First-principles data

[DFT-LDA] AgInTe2 [I-42d]: unit cell volume = 509.6 Å³, number of formula units Z = 4
[r²SCAN] NaZn2ReN4 [P-1]: unit cell volume = 209.1 Å³, number of atoms in the cell = 16, volume per atom = 13.07 Å³
[SevenNet-0 (machine-learned potential)] NdSH [P4/nmm]: unit cell volume (6 atoms) = 104.2 Å³
[PET-OMat-S (machine-learned potential)] SrBaCu2As2 [P-3m1]: unit cell volume = 145.2 Å³, number of formula units Z = 1
[r²SCAN] CuCd2InSe4 [I-42m]: unit cell volume = 426.1 Å³, number of formula units Z = 2, volume per atom = 26.63 Å³
[r²SCAN] Pr2Pt4Al3 [Cmce]: unit cell volume = 676.1 Å³, number of formula units Z = 4, volume per atom = 18.78 Å³
[GGA-PBEsol] MnCo3Al2 [P4/mmm]: unit cell volume (6 atoms) = 67.27 Å³, volume per atom = 11.21 Å³
[SevenNet-l3i5 (machine-learned potential)] RbKTl2Cu4Te4 [C2/m]: unit cell volume (24 atoms) = 710.8 Å³, volume per atom = 29.62 Å³
[r²SCAN+rVV10] GaCl [Cmcm]: unit cell volume = 189.2 Å³, number of formula units Z = 4
[r²SCAN] SrCu4Ge3 [P4/mmm]: unit cell volume = 136.1 Å³, number of formula units Z = 1, volume per atom = 17.01 Å³
[HSE] CaMg2Ga2N4 [Cm]: unit cell volume (18 atoms) = 224.6 Å³
[r²SCAN] SrLaAsSe [R3m]: unit cell volume (hexagonal axes, 12 atoms) = 367.1 Å³